First-principles data

MACE-MPA-0 (machine-learned potential) predicts that NiAuSn8 (space group C222) has a conventional cell volume of 494.3 Å³, a number of formula units Z of 2 and a volume per atom of 24.71 Å³.
r2SCAN meta-GGA predicts that Na2MgSi (space group P63/mmc) has a conventional cell volume (Z = 2) of 186.8 Å³ and a volume per atom of 23.35 Å³.
r²SCAN+rVV10 predicts that tetragonal TlS (space group I4/mcm) has a conventional cell volume (16 atoms) of 412.8 Å³ and a volume per atom of 25.80 Å³.
r2SCAN meta-GGA gives Rb2WO4 (space group C2/m) a conventional cell volume of 572.3 Å³ and a number of formula units Z of 4.
vdW-DF2 gives Si2SSe3 (space group Cm) a conventional cell volume (12 atoms) of 361.5 Å³.
DFT-LDA predicts that Sc6Sb2PS3 (space group C2/m) has a conventional cell volume (Z = 2) of 456.2 Å³ and a volume per atom of 19.01 Å³.
r2SCAN meta-GGA gives SrNbON (space group P63mc) a conventional cell volume of 103.7 Å³ and a number of atoms in the cell of 8.
r²SCAN+rVV10 predicts that Y2Zr3Si4 (space group P41212) has a conventional cell volume of 721.8 Å³ and a number of formula units Z of 4.
SevenNet-l3i5 (machine-learned potential) gives In2GaTe2Se (space group P3m1) a conventional cell volume (Z = 1) of 167.9 Å³.
r2SCAN meta-GGA gives parkerite-type Rh3Bi2S2 a conventional cell volume of 562.2 Å³, a number of atoms in the cell of 28 and a volume per atom of 20.08 Å³.
r²SCAN+rVV10 gives C22H20F4I2N4O2 (space group P-1) a conventional cell volume (54 atoms) of 557.3 Å³ and a volume per atom of 10.32 Å³.
SevenNet-0 (machine-learned potential) predicts that TiMnCo (space group Imma) has a conventional cell volume (Z = 4) of 148.1 Å³ and a volume per atom of 12.34 Å³.
r²SCAN+rVV10 gives LiRh2Sb (space group Fm-3m) a conventional cell volume (Z = 4) of 228.5 Å³.
r2SCAN meta-GGA gives Li2Al3SbO8 (space group R-3m) a conventional cell volume (hexagonal axes) of 408.7 Å³, a number of atoms in the cell of 42 and a volume per atom of 9.730 Å³.
rVV10 gives Zr3S4Te2 (space group P-3m1) a conventional cell volume (Z = 1) of 232.1 Å³.
DFT (PBEsol) gives L21 MnCo2Ge a conventional cell volume (Z = 4) of 180.6 Å³ and a volume per atom of 11.29 Å³.
DFT (PBEsol) gives Nb3VMoC5 (space group Cm) a conventional cell volume of 208.6 Å³ and a number of formula units Z of 2.
SevenNet-l3i5 (machine-learned potential) gives TiMoC2 (space group Pmm2) a conventional cell volume of 41.03 Å³ and a number of atoms in the cell of 4.
DFT (PBE) predicts that SrZn2P2 (space group P-3m1) has a conventional cell volume of 104.1 Å³, a number of atoms in the cell of 5 and a volume per atom of 20.82 Å³.
r²SCAN+U+rVV10 predicts that MgNiGeO4 (space group Imma) has a conventional cell volume of 277.8 Å³ and a number of atoms in the cell of 28.
r²SCAN+rVV10 gives BiTeS4 (space group P1) a conventional cell volume of 2007 Å³ and a number of formula units Z of 12.
SCAN gives alpha-GeTe a conventional cell volume (hexagonal axes) of 158.0 Å³ and a number of atoms in the cell of 6.
r2SCAN meta-GGA gives Th3P4-type Ti3N4 (space group I-43d) a conventional cell volume of 255.6 Å³, a number of atoms in the cell of 28 and a volume per atom of 9.130 Å³.
MACE-MPA-0 (machine-learned potential) predicts that B3As2Sb (space group P3m1) has a conventional cell volume of 92.22 Å³ and a number of atoms in the cell of 6.
BLYP gives ZrSiO4 (space group F-43m) a conventional cell volume of 580.4 Å³ and a number of formula units Z of 4.
GFN1-xTB (tight binding) gives In2GaAlN4 (space group Cm) a conventional cell volume of 236.7 Å³ and a number of formula units Z of 2.
r2SCAN meta-GGA gives CaMg12 (space group I4/mmm) a conventional cell volume of 632.6 Å³ and a number of formula units Z of 2.
HISS predicts that Cu3Au2Sn (space group C2) has a conventional cell volume (Z = 2) of 186.1 Å³ and a volume per atom of 15.51 Å³.
SCAN+rVV10 predicts that CdSn2Br6 (space group C2/m) has a conventional cell volume of 542.4 Å³ and a number of atoms in the cell of 18.
MS-B86bl predicts that TiNbCr4 (space group F-43m) has a conventional cell volume (24 atoms) of 320.5 Å³.
DFT (PBE) gives Sc2AlN3 (space group P-3m1) a conventional cell volume of 63.08 Å³, a number of atoms in the cell of 6 and a volume per atom of 10.51 Å³.
HSE06 hybrid DFT gives Hf4VMoN4 (space group Cm) a conventional cell volume of 252.8 Å³ and a number of formula units Z of 2.